First-principles data

crystal, theory, valence offset (film less substrate) [eV], conduction offset (film less substrate) [eV], experiment
R-3m SrCN2(01-12) on Pnma YScO3(100), r²SCAN+rVV10 with HSE06 band edges, 1.40, -0.50, -
Ge(110) (Fd3̄m)/CdTe(110) (F4̄3m) interface, r²SCAN+rVV10 with HSE06 band edges, 1.19, 0.566, "the interface of Ge with CdTe: valence band offset = 0.85 eV (Ge's edge is the higher, amorphous Ge on cleaved CdTe, photoemission), conduction band offset = 0.08 eV (in size, amorphous Ge on cleaved CdTe, photoemission)"